Simulation summary

Task: estimate the r2SCAN meta-GGA result for a (11-20)-oriented VO surface in R-3m, No. 166 (5.3 Å film) (remark: doubtful).
Answer: largest spin moment on one atom 1.906 μB

Q: What does HSE06 hybrid DFT give for a substitutional nitrogen impurity at the oxygen site (N_O) in ilmenite-type TiSnO3?
A: The transition level above valence band (0/-1) is 0.01 eV and the transition level below conduction band (0/-1) is 1.88 eV.

Task: estimate the r2SCAN meta-GGA result for beta-OsP4 in P-1.
Answer: highest phonon frequency 550 cm-1, mean phonon frequency 326 cm-1, Debye temperature of the mean phonon frequency 626 K, widest phonon gap 0 cm-1, zero point energy 60.7 meV/atom and isochoric specific heat at 298 K 0.319 J/(g K)

Task: estimate the r2SCAN meta-GGA result for Mg6Rh in Cmcm, No. 63.
Answer: states at the Fermi level 0.43 per eV per atom

Task: estimate the r2SCAN meta-GGA result for Zr6ZnGa in P4/mmm, No. 123.
Answer: reflectance (450 nm) 54 %, reflectance (550 nm) 58 %, reflectance (633 nm) 60 % and reflectance (650 nm) 60 %

Task: estimate the r2SCAN meta-GGA result for TiTa in Imma, No. 74.
Answer: volume 17.5 Å³ per atom

Q: What does HSE06 hybrid DFT give for Nb2Te3O11 in P21212, No. 18?
A: The computed least direct gap is 3.88 eV, the computed band gap with spin-orbit coupling is 3.86 eV and the computed least direct gap with spin-orbit coupling is 3.87 eV.

Task: estimate the HSE06 + spin-orbit coupling result for SrAl2H2 in P-3m1, No. 164.
Answer: undoped Seebeck coefficient (a, 300 K) -11 μV/K, undoped Seebeck coefficient (a, 600 K) -10 μV/K, undoped Seebeck coefficient (a, 900 K) -8 μV/K, undoped Seebeck coefficient (c, 300 K) -70 μV/K, undoped Seebeck coefficient (c, 600 K) -103 μV/K and undoped Seebeck coefficient (c, 900 K) -121 μV/K

Q: What does r2SCAN meta-GGA give for Ti5CoSb3 in P63/mcm, No. 193?
A: The formation energy is -0.53 eV per atom.

Task: estimate the r2SCAN meta-GGA result for a (010)-oriented Cd2SiO4 surface in Fddd, No. 70 (outermost layer 2 O, subsurface Cd, from the bulk band edges).
Answer: surface ionization energy 7.62 eV

Q: What does PET-MAD-S 1.6 (machine-learned potential) give for Rb2LiAlF6 in P-3m1 (-3% biaxial strain in the (11-20) plane)?
A: The volume is 13.9 Å³ per atom.

Q: What does r2SCAN meta-GGA give for Hf5TaN6 in C2/m, No. 12?
A: The daylight through a 10 nm film is 44 %, the width of hyperbolic range is 0.00 eV and the mean interband ε2 from 800 to 2500 nm is 66.